First-principles data

With r2SCAN meta-GGA, we obtain for intermetallic ScAuIn2 (space group I4/mmm, no. 139) an elastic shear modulus of 31.8 GPa, a tensile modulus of 84.4 GPa, a Poisson's coefficient ν of 0.33, a crystal density of 9.32 g cm⁻³, a bulk modulus under hydrostatic loading of 81.6 GPa and a universal elastic anisotropy (AU) of 0.75.

Calculations on γ-FeNaO2 (for T = 300 K) with r²SCAN+U yield a frequency at 50% cumulative lattice thermal conductivity of 50 cm-1 and a frequency at 90% cumulative lattice thermal conductivity of 160 cm-1.